## HfB2O5 (P21/c)
r2SCAN meta-GGA results
root mean square displacement (RMSD) of Hf along the crystallographic a axis at 298 K: 0.051 Å
Hf rms displacement from equilibrium along b, ⟨u_b²⟩^(1/2), at 298 K: 0.048 Å
u_rms of Hf along c at 298 K: 0.048 Å
root mean square displacement (RMSD) of B along the crystallographic a axis at 298 K: 0.057 Å
B rms displacement from equilibrium along b, ⟨u_b²⟩^(1/2), at 298 K: 0.056 Å
u_rms of B along c at 298 K: 0.056 Å

## ZrGeTe3Se (Cmc21), holes
HSE06 + SOC results
S at carrier concentration 1e+18 cm⁻³ and T = 900 K: 374 μV K⁻¹
S at carrier concentration 1e+19 cm⁻³ and T = 900 K: 384 μV K⁻¹
S at carrier concentration 1e+20 cm⁻³ and T = 900 K: 207 μV K⁻¹
S at carrier concentration 1e+21 cm⁻³ and T = 900 K: 85 μV K⁻¹

## SrB4O7 (Pmn21)
r2SCAN meta-GGA results
total magnetic moment per atom: 0.00 μ_B/atom

## Sr2PdSn (Amm2)
r2SCAN meta-GGA results
ε2^inter(0.5 eV): 8.7
ε2^inter(0.75 eV): 8.0
ε2^inter(1 eV): 9.5
ε2^inter(1.25 eV): 13
ε2^inter(1.5 eV): 23
ε2^inter(2 eV): 8.6

## IrCo2Mn (Fm-3m)
r2SCAN meta-GGA results
highest magnetic moment on any atom: 3.64 Bohr magnetons
net magnetization: 2.01 T
magnitude of the spin polarisation of the Fermi-level density of states: 55 %
energy change from FM to the most stable non-FM ordering: 224 meV per magnetic atom

## Nb12AlGa3O36 (Cm)
r²SCANh results
heat of formation: -2.71 eV per atom

## InCaSe2 (P4/mmm)
r2SCAN meta-GGA results
lowest zone-center optical phonon frequency (negative if imaginary): 55.47 cm-1

## largely disordered Be3W gate on a-Al2O3, with 2 interfacial O atoms per nm²
r2SCAN meta-GGA results
remark: a learned potential made the glass; this method failed its lab check
effective work function of the metal on the dielectric: 4.053 eV

## ZnDyCsTe3 (Cmcm), at the r2SCAN+rVV10 geometry
HISS results
remark: 4f levels left out
calculated smallest valence-to-conduction band separation at the same k-point: 2.36 eV
measured: band gap = 2.12 eV (orthorhombic, approximate)

## Cd7S3SeTe3 (R3m)
Stillinger-Weber (force field) results
lowest zone-center optical phonon frequency (negative if imaginary): 27.30 cm-1

## BiCd2YO6 (R3), neutral H interstitial defect, 30 atoms per supercell, pure elements as reference
vdW-DF2 results
remark: doubtful: it includes the strain energy of another functional's geometry
defect formation enthalpy ΔHf: 0.15 eV

## ScCo2RhC (P4/mmm)
r2SCAN meta-GGA results
ratio of absorption cross-section to particle volume for a small sphere suspended in water at wavelengths of 400 to 700 nm: 12 μm²/μm³
ratio of absorption cross-section to particle volume for a small sphere suspended in water at wavelengths of 700 to 1350 nm: 3.8 μm²/μm³

## Zn5CuIr2 (I4/mmm)
r2SCAN meta-GGA results
density of states at the Fermi level with spin-orbit coupling: 0.31 per eV per atom
cohesive energy including spin-orbit coupling: 3.22 eV per atom

## TlAu6La2 (P-3m1)
PET-MAD-S 1.6 (machine-learned potential) results
heat of formation: -0.57 eV per atom

## CuZnO2 (P3m1), -1% uniaxial strain along [1-100]
DFT (PBEsol) results
calculated E_gap: 0.00 eV

## Mn3Rh12Ir (P4/mmm)
r2SCAN meta-GGA results
total magnetic moment per atom: 0.00 μ_B/atom

## B2 InRh
HSE06 hybrid DFT results
calculated E_gap: 0.00 eV

## La2BaO4 (Cmcm), T/K = 300
r2SCAN meta-GGA results
lattice thermal conductivity: 3.3 W/m·K
isotopically pure lattice thermal conductivity: 3.3 W/m·K
lattice thermal conductivity κL for 100 nm grains: 2.7 W/m·K
phonon thermal diffusivity: 1.7 mm²/s
CV per unit volume: 2.01 MJ/(m³ K)
mode-heat-capacity-weighted average anharmonic linewidth as a percentage of frequency: 4.3

## Ag2Sb (C2/c)
r2SCAN meta-GGA results
heat of formation: 0.12 eV per atom

## Cu6La4CaS10 (P-1)
r²SCAN + SOC results
undoped Seebeck coefficient α at 900 K (scattering rate ∝ DOS): 702 μV K⁻¹

## OsRuRe6 (Pmm2)
time-dependent r²SCAN results
TDDFT principal electron energy-loss peak position: 29.1 eV

## Nb3Ti3Zr, (001)-oriented film, ≈15-Å-thick layer with the outermost Zr substituted by Sc, indices in the ordered crystal's lattice basis
HSE12s results
calculated E_gap: 0.00 eV

## TmPtP (P-6m2)
r2SCAN meta-GGA results
ε2^inter(3 eV): 8.3
ε2^inter(5 eV): 9.6

## 1T-SnSe2 (P-3m1), vanadium at the Sn position, V doping level: 11.1%
GAM results
net μ_spin per cell: 1.075 Bohr magnetons
highest spin magnetic moment among all atomic sites: 1.679 Bohr magnetons

## Ag3RhF6 (C2/m)
r2SCAN meta-GGA results
atomic volume: 13.8 Å^3/atom

## PtLa (Pnma)
r2SCAN meta-GGA results
DOS at EF: 0.55 per eV per atom

## film of BaTiSi3O9 (0001) [P-6c2] on K2Se3 (110) [Cmc21]
r²SCAN+rVV10 with HSE06 band edges results
valence-band edge of BaTiSi3O9 above that of K2Se3: -2.60 eV
conduction-band edge of BaTiSi3O9 above that of K2Se3: 0.99 eV

## C14H12ClIN2O4 (P-1)
r²SCAN+rVV10 results
magnitude of the Cl quadrupole coupling constant: 69.3 MHz
highest-frequency Cl NQR line: 34.9 MHz

## CuAuCdGeS3Te (P1), at 2 GPa
MACE-MPA-0 (machine-learned potential) results
lowest zone-center optical phonon frequency (negative if imaginary): 23.04 cm-1

## Ni6MgP4 (P-6m2)
r2SCAN meta-GGA results
principal EFG component Vzz at the Mg site: -0.51 ×10²¹ V/m²
EFG asymmetry parameter η at the Mg site: 0.00
magnitude of the Mg quadrupole coupling constant: 2.46 MHz
highest-frequency Mg NQR line: 0.737 MHz

## LiGeTaO5 (P21/c)
r2SCAN meta-GGA results
average Li Bader charge: 0.91 e
average Ge Bader charge: 2.52 e
average Ta Bader charge: 3.11 e
average O Bader charge: -1.31 e

## DyTb2Cs3S6 (C2/m)
r²SCAN+rVV10 results
Dy–S nearest-neighbor distance: 2.76 Å
Tb–S nearest-neighbor distance: 2.77 Å
Cs–S nearest-neighbor distance: 3.46 Å